First-principles data

Within ensemble Monte Carlo (on r2SCAN's valleys corrected by HSE06), orthorhombic Li2Ge2S5 in Pmm2 (bands: hse06, direction: fastest, kelvin: 300, field: 100, length: 50) is found to have a μ_e along the field (Monte Carlo) of 190 cm²/(V s).